SrYCuTe2Se (#63) / r2SCAN + SOC (remark: The undoped crystal's own electrons and holes change the coefficient by 10 μV/K or more up to 10¹⁸ per cm³ at 900 K, and the second set's often at heavier doping and lower temperature too. Those values hang on the gap, and on giving electrons and holes the same relaxation time. r2SCAN usually makes a gap too narrow. HSE06 gives these bands a gap of 1.10 eV) / σ_a/τ (undoped, 600 K) 0.0033 ×10¹⁸ per Ω m s / σ_a/τ (undoped, 900 K) 0.073 ×10¹⁸ per Ω m s / b-axis electrical conductivity per relaxation time σ/τ of the undoped material at 600 K 0.0018 ×10¹⁸ per Ω m s / b-axis electrical conductivity per relaxation time σ/τ of the undoped material at 900 K 0.040 ×10¹⁸ per Ω m s / intrinsic c-axis conductivity normalised by the relaxation time τ at 600 K 0.0012 ×10¹⁸ per Ω m s / intrinsic c-axis conductivity normalised by the relaxation time τ at 900 K 0.026 ×10¹⁸ per Ω m s
SrHfBi2 (#166) / r2SCAN+rVV10 / electric field gradient V_zz at Sr -0.06 ×10²¹ V/m² / strontium electric field gradient (EFG) asymmetry parameter 0.00 / absolute value of eQV_zz/h at the strontium nucleus 0.469 MHz / Sr NQR frequency ν_NQR (highest line) 0.078 MHz / electric field gradient V_zz at Hf -6.18 ×10²¹ V/m² / hafnium electric field gradient (EFG) asymmetry parameter 0.00
MgBeTe2 (I-42d), temperature: 300 / r2SCAN+rVV10 / phonon thermal conductivity κ_ph in the direction where it is highest, from the Boltzmann equation with r2SCAN at 300 K 16.00 W/mK / r2SCAN-BTE orientationally averaged lattice thermal conductivity at 300 K in the isotopically pure limit 17.46 W/mK / Γ_4ph/Γ_total of heat-carrying phonons at 300 K (r2SCAN, BTE) 13.6 % / thermal-conductivity-weighted median phonon mean free path at 300 K from r2SCAN BTE calculations 91.7 nm / aa component of the lattice thermal conductivity tensor at 300 K (BTE with r2SCAN force constants) 16.00 W/mK / κ_lat,b (300 K, BTE, r2SCAN) 16.00 W/mK
CuHg2BS4 (#82) / HSE06 / formation energy -0.33 eV/atom
Cs3Tl2I3Br2 (#139) / r2SCAN+rVV10 / formation energy -1.33 eV/atom
CdZnSn (#186) / AM05 / theoretical band gap 0.00 eV
Ag3In/SiGe(001) Schottky contact / r²SCAN / interfacial energy σ 0.74 J/m2
dirhodium trioxide(II), (001) surface, outermost layer half a layer of O, subsurface O and Rh, from the bulk band edges / HSE06 / surface IP 7.40 eV
ScZnSi (#62) / r²SCAN / λ at the reflectance dip 450 nm / R_min at the reflectivity dip 46 %
Y2Cr4Co3C3 (C2/c) / r²SCAN / mean Y Bader volume 13.4 Å3 / mean Cr Bader volume 10.4 Å3 / mean Co Bader volume 16.8 Å3 / mean C Bader volume 11.1 Å3
LaAu2 (I41/amd) / r²SCAN / hyperbolic window width 0.00 eV / average interband ε₂ between 800 and 2500 nm 33
LuPtSi (#62) / r²SCAN / C44 94.9 GPa / C55 77.3 GPa / C66 54.2 GPa
Sr3SbBr3 (#221) / PBEsol / average electron effective mass 0.36 mₑ
Al2Ge2O7 (-143) (#2) / r²SCAN / surface energy per unit area 1.46 J/m2
trigonal dilithium hexafluorozirconate (10-11), 12.6 Å slab / HSE06 / theoretical minimum direct energy gap 8.691 eV
TiFePtZn (#216) / r²SCAN / mean Ti Bader volume 9.4 Å3 / mean Fe Bader volume 13.2 Å3 / mean Pt Bader volume 21.5 Å3 / mean Zn Bader volume 11.8 Å3
Na2Al(OH)4Cl (#129) / r²SCAN (remark: without LO-TO splitting) / top zone-centre optical mode 3706 cm^-1
AgAu3 (I4/mmm) / r²SCAN / ε_2^inter(3 eV) 7.2 / ε_2^inter(5 eV) 4.5
LiBe2AlO4 (#82) / r²SCAN / theoretical band gap 6.75 eV
SrAgP (P63/mmc), at 300 K / r²SCAN / phonon frequency at 50% of cumulative κ_lat (grain size 100 nm) 76 cm^-1 / phonon frequency at 90% of cumulative κ_lat (grain size 100 nm) 145 cm^-1
SrCu2O2 (#141) / r²SCAN / Fröhlich-model mass m* of valence-band holes 1.4 mₑ / electron effective mass in the Fröhlich model 0.33 mₑ
La2Pt4AgP3 (P-4m2) / r²SCAN / absorption cross section per unit volume of a small sphere in water from 400 to 700 nm 13 μm²/μm³ / absorption cross section per unit volume of a small sphere in water from 700 to 1350 nm 8.0 μm²/μm³
AgGaTeS (#9), temperature: 300 / Boltzmann equation in PBEsol / mean κ_L at 300 K (BTE, PBEsol) 1.34 W/mK / smallest principal value of the PBEsol BTE lattice thermal conductivity tensor at 300 K 1.21 W/mK / κ_L,max/κ_L,min at 300 K from the PBEsol phonon BTE 1.29 / mean frequency-normalised phonon broadening at 300 K from Boltzmann transport with the PBEsol functional 2.93 % / interband tunnelling share of κ_lat at 300 K (Boltzmann equation, PBEsol functional) 5.61 %
scheelite zirconium orthogermanate, 1s core orbital of oxygen / HSE06 / binding energy with respect to the top of the valence band 526.88 eV
Ca2YSbO6 (#148) / r²SCAN / electric field gradient V_zz at Sb -1.65 ×10²¹ V/m² / antimony electric field gradient (EFG) asymmetry parameter 0.00 / absolute value of eQV_zz/h at the antimony nucleus 21.6 MHz / Sb NQR frequency ν_NQR (highest line) 6.49 MHz / electric field gradient V_zz at O 6.92 ×10²¹ V/m² / oxygen electric field gradient (EFG) asymmetry parameter 0.29
ZnCl6 (P-1) / r2SCAN+rVV10 / mean Zn Bader volume 10.6 Å3 / mean Cl Bader volume 25.7 Å3
CdZnO2 (#26) / PBEsol / min. optical phonon freq. at Γ (imag. as negative) 53.12 cm^-1 / Tr(κ_L)/3 at 300 K 10.30 W/mK / average κ_L at 300 K (isotopically pure) 10.78 W/mK
Ta2Nb5Ir (#139) / r²SCAN / electric field gradient V_zz at Ta 13.2 ×10²¹ V/m² / tantalum electric field gradient (EFG) asymmetry parameter 0.00 / absolute value of eQV_zz/h at the tantalum nucleus 1015 MHz / Ta NQR frequency ν_NQR (highest line) 217 MHz
LiCaTa2O6F (#74) / HSE06 / theoretical direct gap E_g^dir 5.70 eV / theoretical electronic band gap E_g with SOC included 5.28 eV / theoretical minimum direct band gap with spin-orbit coupling 5.53 eV
Bi3Sb2Te2 (C2/m) / r2SCAN+rVV10 / C44 8.6 GPa / C55 9.3 GPa / C66 26.4 GPa / C15 -1.6 GPa / C25 1.2 GPa / C35 0.7 GPa
Li2SnI4 (P-1), Bi substituting for Sn, 1 in 5 / PBEsol (remark: doubtful: the cells may differ in a second way, such as a distortion that only some of them made, so their differences needn't come from the stated change) / average of the 6 shortest interatomic distances from the doping site 3.259 angstrom / relative change in mean atomic volume 9.753 %
Na2Co(PO4)F (#60) / r2SCAN+U / T_CW 0.65 K